Simulation summary

With PBEsol+SOC, we obtain for AcMnTeO6 (space group P-31m) (remark: not the ground state) a total magnetic moment of 3.00 μB/formula unit.
Calculations on GdAu2Si2 (space group P4/nmm) with BEEF-vdW (remark: another spin order may be lower) yield a total magnetic moment of 6.92 μB/formula unit.
Calculations on RuCo<sub>3</sub>Ni<sub>2</sub> intermetallic (space group No. 38) with PBEsol (remark: another spin order may be lower) yield a total magnetic moment of 5.72 μB/formula unit.
Calculations on potassium nitrate phase II with r²SCAN+rVV10 yield a total magnetic moment of 0.00 μB/formula unit.
With r²SCAN+U, we obtain for TlY8Mn7O24 (space group P-1) a total magnetic moment of 28.0 μB/formula unit.
With PBEsol, we obtain for Fe3InSn2 (space group P6/mmm) (remark: not the ground state) a total magnetic moment of 5.08 μB/formula unit.
Calculations on lead hexathiohypodiphosphate (Pb<sub>2</sub>P<sub>2</sub>S<sub>6</sub>) (space group No. 14) with r2SCAN yield a total magnetic moment of 0.00 μB/formula unit.
Calculations on Be2Pr2GeO7 (space group P-421m) with PBEsol (remark: not the ground state) yield a total magnetic moment of 4.00 μB/formula unit.
Calculations on sodium ruthenium bromide (Na<sub>2</sub>RuBr<sub>6</sub>) (space group No. 225) with PBEsol (remark: another spin order may be lower) yield a total magnetic moment of 2.00 μB/formula unit.
With r²SCAN+rVV10, we obtain for LiSSi<sub>6</sub> (space group No. 166) a total magnetic moment of 0.00 μB/formula unit.
Calculations on Al<sub>2</sub>Li<sub>2</sub>S<sub>3</sub>Se (space group No. 7) with r2SCAN yield a total magnetic moment of 0.00 μB/formula unit.
With r2SCAN, we obtain for scandium tungsten oxide (Sc<sub>2</sub>WO<sub>5</sub>) (space group No. 14) a total magnetic moment of 0.00 μB/formula unit.
With r2SCAN, we obtain for lutetium monotelluride (LuTe) (space group No. 187) a total magnetic moment of 0.8 μB/formula unit.
Calculations on YTiTaO6 (space group Cm) with r²SCANh yield a total magnetic moment of 0.00 μB/formula unit.
Calculations on YCoAl<sub>5</sub> intermetallic (space group No. 123) with r2SCAN yield a total magnetic moment of 0.00 μB/formula unit.
With r2SCAN, we obtain for ZrTaOs2 (space group Pm-3m) a total magnetic moment of 0.00 μB/formula unit.
Calculations on Hg<sub>2</sub>TlBi<sub>2</sub> intermetallic (space group No. 139) with r²SCAN+rVV10 yield a total magnetic moment of 0.00 μB/formula unit.
Calculations on potassium plutonium iodide (K<sub>3</sub>PuI<sub>6</sub>) (space group No. 14) with r²SCAN+U yield a total magnetic moment of 5.0 μB/formula unit.
Calculations on cerium platinum beryllium silicide (Ce<sub>2</sub>Pt<sub>4</sub>BeSi<sub>3</sub>) (space group No. 115) with r2SCAN yield a total magnetic moment of 0.00 μB/formula unit.
Calculations on Li<sub>10</sub>BaMg<sub>2</sub> intermetallic (space group No. 69) with r²SCAN+rVV10 yield a total magnetic moment of 0.00 μB/formula unit.
With HISS, we obtain for FeNi<sub>4</sub> intermetallic (space group No. 87) (remark: doubtful: it relaxed to a cell whose proportions differ from the given one's by over 8%) a total magnetic moment of 6.41 μB/formula unit.
With r²SCAN+rVV10, we obtain for Ti<sub>2</sub>WGa intermetallic (space group No. 123) a total magnetic moment of 0.00 μB/formula unit.
Calculations on BeGeP<sub>2</sub> (space group No. 122) with optB86b-vdW yield a total magnetic moment of 0.00 μB/formula unit.
Calculations on AsCV<sub>2</sub> (space group No. 194) with r²SCAN0 yield a total magnetic moment of 0.00 μB/formula unit.
Calculations on CsNdZnSe3 (space group Cmcm) with PBE (remark: 4f moments left out) yield a total magnetic moment of 0.00 μB/formula unit.
With PBEsol, we obtain for MgAl2S4 (space group Pc) a total magnetic moment of 0.00 μB/formula unit.
With r²SCAN+rVV10, we obtain for Ba2GeS (space group Pnma) a total magnetic moment of 0.00 μB/formula unit.
With r2SCAN, we obtain for lanthanum zinc oxide (La<sub>2</sub>ZnO<sub>4</sub>) (space group No. 64) a total magnetic moment of 0.00 μB/formula unit.
With SCAN+rVV10, we obtain for copper bismuth fluoride (Cu<sub>2</sub>BiF<sub>8</sub>) (space group No. 12) (remark: another spin order may be lower) a total magnetic moment of 2.83 μB/formula unit.
Calculations on manganese hafnium iodide (MnHfI<sub>6</sub>) (space group No. 163) with r²SCAN+rVV10 yield a total magnetic moment of 0.00 μB/formula unit.
With HSE06, we obtain for double perovskite Ba2MgWO6 (space group Fm-3m) a total magnetic moment of 0.00 μB/formula unit.
With PBEsol, we obtain for MnPd<sub>4</sub>Cu<sub>3</sub>Ni intermetallic (space group No. 42) (remark: another spin order may be lower) a total magnetic moment of 4.62 μB/formula unit.